With HSE, we obtain for hexagonal TmMnO3 in P63cm (remark: 4f levels left out) a theoretical minimum vertical gap between the valence and conduction bands of 2.66 eV.
With GGA-PBEsol, we obtain for an arsenic-on-sulfur substitution (As_{S}) in CoRh2S4 in Fd-3m (12.5% As doping) a unit cell dimension a of 9.562 Å, a doped-site bond distance d_avg, averaged over the 4 nearest neighbours of 2.422 Å and an atomic volume change ΔΩ/Ω0 of 1.475 %.
With r²SCAN+rVV10, we obtain for the MoSSe/PdS2 vdW heterojunction an Eb of 16.80 meV/Å², an interfacial distance of 3.322 Å and an interlayer dipole step of 0.007 eV.
With r²SCAN+U, we obtain for CaCrTi(PO4)3 in R3c a net spin moment of 0.00 μ_B/atom.
Calculations on the (001) surface of Sr2CrMoO6 in C2/m (outermost layer half a plane of Cr, subsurface O, from the bulk band edges) with r²SCAN+U yield a surface ionization potential of 3.08 eV.
Calculations on BAs (110) [F-43m] covered by FeRh (110) [Pm-3m] with r²SCAN+rVV10 yield a smallest cross-interface atomic separation of 2.07 Å and a dipole potential step across the interface of 0.03 eV.
With r²SCAN, we obtain for La3ZnSn in C2/m a Vzz at the Zn nucleus of 4.32 ×10²¹ V/m², an asymmetry parameter η of the Zn EFG tensor of 0.42, a Zn quadrupolar coupling magnitude of 12.8 MHz, a highest ν_NQR(Zn) of 3.70 MHz, a Vzz at the Sn nucleus of 8.78 ×10²¹ V/m² and an asymmetry parameter η of the Sn EFG tensor of 0.01.
Calculations on Tl2SeSO5 in P1 (using the Cs2SeSO5 cell parameters) with r²SCAN (remark: without LO-TO splitting) yield a highest-frequency Γ mode without LO–TO splitting of 1081 cm-1.